According to LDA, CuPbF6 (copper lead fluoride) (P3, No. 143) (remark: doubtful: it includes the strain energy of another functional's geometry) has an energy relative to the R-3 ordering of 15.58 meV/atom.